Computed values

Na4Ca2SnP4 in Cc was studied in hybrid DFT (HSE06), where its calculated min. direct gap equals 1.56 eV, its calculated band-gap energy (incl. SOC) equals 1.56 eV and its calculated direct gap Eg,dir with spin-orbit coupling included equals 1.56 eV.

Within hybrid DFT (HSE06), Ba₄RhIr₂O₁₀ in Cmc2₁ is found to have a calculated min. direct gap of 1.30 eV.

C₁₈H₈O₂S₂ in P2₁/c was studied in hybrid DFT (HSE06), where its calculated min. direct gap equals 2.15 eV and its calculated band-gap energy (incl. SOC) equals 1.83 eV.

RbLiAg2Cl4 in I222 was studied in hybrid DFT (HSE06), where its calculated min. direct gap equals 4.00 eV and its calculated band-gap energy (incl. SOC) equals 2.90 eV.

Within B3LYP, black orthorhombic cesium lead iodide (on the r2SCAN+rVV10 structure) is found to have a calculated min. direct gap of 2.76 eV.

In2SiS5 in C2 (no spin) was studied in r2SCAN+rVV10, where its calculated min. direct gap equals 0.42 eV.

Y₂CClF in P3m1 was studied in r2SCAN+rVV10, where its calculated min. direct gap equals 1.61 eV.

Within hybrid DFT (HSE06), C₄H₆ClN₃O₅ in Pca2₁ is found to have a calculated min. direct gap of 4.74 eV and a calculated band-gap energy (incl. SOC) of 4.74 eV.